[r2SCAN+rVV10] Tl3La2DySe6 (#12): hole effective mass m_h* normal to the (001) plane = 0.22 m_e, a-axis hole effective mass = 0.47 m_e, hole effective mass along b = 0.47 m_e
[r2SCAN+rVV10] TiMo2Se4S2 (P3m1) (remark: has imaginary modes; may be too low, without LO-TO splitting): upper limit of the phonon spectrum = 415 1/cm
[r2SCAN+rVV10] Rb2Sm2US6 (#12): Bader volume averaged over Rb sites = 28.7 Å3, Bader volume averaged over Sm sites = 17.9 Å3, Bader volume averaged over U sites = 19.7 Å3, Bader volume averaged over S sites = 34.2 Å3
[r2SCAN] ScPd4CuGa2 (P4/mmm): number of 3d electrons per scandium atom in filled states = 1.7, occupied Sc 3d band center relative to the Fermi level = -3.22 eV, number of 4d electrons per palladium atom in filled states = 9.3, occupied Pd 4d band center relative to the Fermi level = -3.65 eV, number of 3d electrons per copper atom in filled states = 9.8, occupied Cu 3d band center relative to the Fermi level = -2.58 eV
[r2SCAN] AcH2 (#225): CIE 1976 lightness = 71, CIELAB red-green coordinate a* = -22, CIELAB b* (+ yellow, − blue) = 1, C*_ab = 22
[r2SCAN] YbZn2 (#74): number of 5d electrons per ytterbium atom in filled states = 2.6, occupied Yb 5d band center relative to the Fermi level = -2.62 eV, number of 4f electrons per ytterbium atom in filled states = 13.7, occupied Yb 4f band center relative to the Fermi level = -0.37 eV, number of 3d electrons per zinc atom in filled states = 9.9, occupied Zn 3d band center relative to the Fermi level = -7.38 eV
[r2SCAN+SOC] VIr (Pm-3m): total magnetic moment per atom = 0.9 Bohr magnetons per atom
[r2SCAN] Y4Ge (#114): ρ_calc = 4.76 g/cm3, energy above the lowest-energy combination of other phases = 144 meV per atom, cohesive energy per atom = 4.42 eV/atom, electronic DOS g(E_F) = 0.41 per eV per atom